DFT results

## LiCd2InS4 (I-42m)
DFT-HSE06 results
computed band gap: 2.71 eV

## NaMnAsO4 (Pnma)
DFT-HSE06 results
computed band gap: 3.61 eV

## RbCuBr2F (P2_1/m)
DFT-HSE06 results
computed band gap: 2.27 eV

## Ba2LaWO6 (P2_1/c)
DFT-HSE06 results
computed band gap: 0.91 eV

## Hf4N5 (I4/m)
DFT-r2SCAN results
computed band gap: 0.00 eV

## ScCoRuGe (F-43m)
DFT-HSE06 results
computed band gap: 0.00 eV

## yttrium arsenate (P2_1/c)
DFT-PBEsol results
computed band gap: 2.12 eV

## Ba4AsBiO (I4mm)
r2SCAN0 results
computed band gap: 2.06 eV

## PbCu2SiS4 (P3121)
an optimally tuned hybrid with spin-orbit coupling results
computed band gap: 1.75 eV
lab value: PbCu2SiS4 (α, trigonal): band gap 1.69 eV

## CsZnO (Immm)
DFT-HSE06 results
computed band gap: 1.85 eV

## TiCr2 (Fd-3m)
DFT-r2SCAN results
computed band gap: 0.00 eV

## Ba6Zn6ZrS14 (I4/mcm)
HSEsol results
computed band gap: 2.60 eV

## ZnInAlTe2Se2 (P1)
DFT-HSE06 results
computed band gap: 2.11 eV

## BaSr (Fd-3m)
DFT-HSE06 results
computed band gap: 0.00 eV

## Cu2CdGeTe3S (Cm)
DFT-r2SCAN results
computed band gap: 0.19 eV

## RaCrAsO (P4/nmm)
DFT-HSE06 results
computed band gap: 0.00 eV